Calculated properties

Zn2Pd4Sc3 (#12) | PBEsol | volume of the unit cell 295.4 Å³ | number of formula units Z 2
Ti3SSe5 (#156) | HSE06+D3(BJ) | volume of the unit cell (Z = 1) 178.4 Å³ | volume per atom 19.82 Å³
Fe3Si (#225) | PET-OMat-S (machine-learned potential) | volume of the unit cell (16 atoms) 173.7 Å³
Ag2InGaSe4 (I-4) | r2SCAN+rVV10 | volume of the unit cell 416.2 Å³ | number of formula units Z 2
Ru5Mn (#10) | PET-OMat-S (machine-learned potential) | volume of the unit cell 81.26 Å³ | number of atoms in the cell 6 | volume per atom 13.54 Å³
AuCs5O2Te (#123) | optB88-vdW | volume of the unit cell (Z = 1) 355.0 Å³
Cu4SrBaO4 (#119) | rigid-ion Morse (force field) (remark: doubtful: it relaxed to a cell whose proportions differ from the given one's by over 8%) | volume of the unit cell 298.2 Å³ | number of atoms in the cell 20
Ga2La3 (#139) | LDA | volume of the unit cell (10 atoms) 268.7 Å³ | volume per atom 26.87 Å³
VAsO4 (#109) | r2SCAN+U | volume of the unit cell (Z = 4) 235.0 Å³
KScTe2 (#160) | r²SCAN | volume of the unit cell (hexagonal axes) 432.4 Å³ | number of formula units Z 3
monoclinic Cu2GeS3 (Cc) | rVV10 | volume of the unit cell 462.5 Å³ | number of atoms in the cell 24
NiAl (#166) | AM05 | volume of the unit cell (hexagonal axes, 6 atoms) 72.92 Å³ | volume per atom 12.15 Å³
GaZn2La4 (#166) | HSE06 | volume of the unit cell (hexagonal axes) 619.2 Å³ | number of formula units Z 3
B13N2 (R-3m) | r²SCAN | volume of the unit cell (hexagonal axes) 322.3 Å³ | number of formula units Z 3
ReMnN2 (#160) | r²SCAN | volume of the unit cell (hexagonal axes) 128.0 Å³ | number of formula units Z 3
BeHg3Te4 (P-43m) | SevenNet-0 (machine-learned potential) | volume of the unit cell 260.5 Å³ | number of atoms in the cell 8
CuY2Se (#166) | r²SCAN | volume of the unit cell (hexagonal axes) 285.6 Å³ | number of atoms in the cell 12
Al2GaP3 (#119) | PBEsol | volume of the unit cell 244.2 Å³ | number of atoms in the cell 12
W2AlKO8 (#164) | r²SCAN | volume of the unit cell 188.2 Å³ | number of atoms in the cell 12
CsRbMgI4 (I4mm) | PBEsol | volume of the unit cell 611.2 Å³ | number of formula units Z 2 | volume per atom 43.66 Å³
Bi2Sr4O (#107) | r²SCAN | volume of the unit cell (Z = 2) 445.1 Å³
Mo3Al2 (P4/mbm) | PBEsol | volume of the unit cell (10 atoms) 150.1 Å³
Ru4YSi2 (#136) | r²SCAN | volume of the unit cell 214.5 Å³ | number of formula units Z 2
Mg3SrO4 (#221) | PET-OMAD-S+D3(BJ) (machine-learned potential) | volume of the unit cell 92.35 Å³ | number of formula units Z 1
CsSbS2 (#14) | BEEF-vdW | volume of the unit cell 584.8 Å³ | number of atoms in the cell 16 | volume per atom 36.55 Å³
Lu2Ge2O7 (C2/m) | r²SCAN | volume of the unit cell (22 atoms) 298.5 Å³
HgF (#139) | MACE-MPA-0 (a learned potential that was trained on PBE), at its own relaxed structure and not DFT's | volume of the unit cell 170.5 Å³ | number of atoms in the cell 8
ZrMoO5 (Pm) | LDA | volume of the unit cell 91.59 Å³ | number of formula units Z 1 | volume per atom 13.08 Å³
Na2Li2STe (#99) | r²SCAN | volume of the unit cell 137.1 Å³ | number of formula units Z 1 | volume per atom 22.85 Å³
ZrMn3S5 (#63) | r2SCAN+rVV10 | volume of the unit cell 650.2 Å³ | number of atoms in the cell 36
WHfN2 (#123) | r²SCAN | volume of the unit cell 43.44 Å³ | number of atoms in the cell 4
Ti3Al4O12 (#148) | r²SCAN | volume of the unit cell (hexagonal axes, 57 atoms) 532.6 Å³ | volume per atom 9.344 Å³